{"compound": "MgZn₂CdTe₂Se₂", "space_group": "Pm, monoclinic", "method": "PBEsol+D3(BJ)", "unit cell volume (8 atoms) [Å³]": 212.5}
{"compound": "Zr₂PbGeS₆Se₂", "space_group": "Cm, monoclinic", "method": "r2SCAN+D3(BJ)", "unit cell volume (Z = 2) [Å³]": 567.5}
{"compound": "NaLaO₂", "space_group": "R3̄m, rhombohedral", "method": "MACE-MPA-0 (machine-learned potential)", "unit cell volume (hexagonal axes, 12 atoms) [Å³]": 198.8, "volume per atom [Å³]": 16.56}
{"compound": "TaNb₃O₈", "space_group": "Cmmm, orthorhombic", "method": "DFT (PBEsol)", "unit cell volume [Å³]": 279.9, "number of formula units Z": 2, "volume per atom [Å³]": 11.66}
{"compound": "NiAgIn₄", "space_group": "P4/mmm, tetragonal", "method": "BEEF-vdW", "unit cell volume (6 atoms) [Å³]": 141.5}
{"compound": "Nb₂MoSe₄Te₂", "space_group": "P3m1, trigonal", "method": "rVV10", "unit cell volume (Z = 1) [Å³]": 222.9}
{"compound": "Al₇P₄Sb₂As", "space_group": "P1, triclinic", "method": "PET-MAD-S 1.6 (machine-learned potential)", "unit cell volume (Z = 1) [Å³]": 324.1, "volume per atom [Å³]": 23.15}
{"compound": "ZnSc₄As₄S", "space_group": "R3m, rhombohedral", "method": "MACE-MPA-0+D3(BJ) (machine-learned potential)", "unit cell volume (hexagonal axes) [Å³]": 800.8, "number of atoms in the cell": 30, "volume per atom [Å³]": 26.69}
{"compound": "Na₂InGaTe₄", "space_group": "I4̄, tetragonal", "method": "r2SCAN meta-GGA", "unit cell volume [Å³]": 578.2, "number of atoms in the cell": 16}
{"compound": "Ti₃CdN", "space_group": "Pm3̄m, cubic", "method": "DFT (PBEsol)", "unit cell volume [Å³]": 70.70, "number of formula units Z": 1, "volume per atom [Å³]": 14.14}
{"compound": "Ca₂AgSi₂", "space_group": "C2/m, monoclinic", "method": "r2SCAN meta-GGA", "unit cell volume (Z = 4) [Å³]": 441.0}
{"compound": "CuAu-ordered GaAlAs2", "space_group": "P-4m2", "method": "WC", "unit cell volume (4 atoms) [Å³]": 91.40}
{"compound": "langasite-type Ca₃Ga₃Si₂TaO₁₄", "method": "DFT (PBEsol)", "unit cell volume (Z = 1) [Å³]": 282.4}
{"compound": "ZrTa3C2", "space_group": "C2/m", "method": "rev-vdW-DF2", "unit cell volume [Å³]": 345.3, "number of formula units Z": 4}
{"compound": "Au2AgSn", "space_group": "P4/mmm", "method": "OFR2", "unit cell volume [Å³]": 75.56, "number of atoms in the cell": 4, "volume per atom [Å³]": 18.89}
{"compound": "Bi₂Ru₂O₇", "space_group": "Fd3̄m, cubic", "method": "DFT-LDA", "unit cell volume (88 atoms) [Å³]": 1054}
{"compound": "MgCuP", "space_group": "F4̄3m, cubic", "method": "r2SCAN meta-GGA", "unit cell volume [Å³]": 194.8, "number of formula units Z": 4}
{"compound": "Ga₃AlPAs₃", "space_group": "Pmm2, orthorhombic", "method": "mBEEF", "remark": "doubtful: the cell may not be fully relaxed", "unit cell volume (8 atoms) [Å³]": 178.7}
{"compound": "PdPt2Sb2", "space_group": "R-3m", "method": "r2SCAN meta-GGA", "unit cell volume (hexagonal axes) [Å³]": 299.1, "number of atoms in the cell": 15, "volume per atom [Å³]": 19.94}
{"compound": "Ta₆Mo", "space_group": "C2/m, monoclinic", "method": "EAM (force field)", "unit cell volume [Å³]": 246.8, "number of formula units Z": 2}
{"compound": "ZrCoPdIn", "space_group": "F-43m", "method": "r2SCAN meta-GGA", "unit cell volume (Z = 4) [Å³]": 271.0, "volume per atom [Å³]": 16.94}
{"compound": "Ta2CoNiSi4", "space_group": "Pm", "method": "DFT (PBEsol)", "unit cell volume [Å³]": 103.2, "number of atoms in the cell": 8}
{"compound": "ZrTe₅", "space_group": "Cmcm, orthorhombic", "method": "optB86b-vdW", "unit cell volume (24 atoms) [Å³]": 802.8}
{"compound": "VAu₃", "space_group": "Pm3̄m, cubic", "method": "SOGGA", "unit cell volume [Å³]": 65.43, "number of atoms in the cell": 4}